DFT results

MnCo5Ga2 [I4/mmm] by r2SCAN, for the best-conducting or the mean polarisation (remark: above a zero of ε1 at 2.83 eV that is too damped to count) => first plasmon energy Ep (best-conducting or mean polarisation) 16.35 eV
YCu2Ge2 [I4/mmm] by r2SCAN, for the best-conducting or the mean polarisation (remark: above a zero of ε1 at 0.90 eV that is too damped to count) => first plasmon energy Ep (best-conducting or mean polarisation) 15.96 eV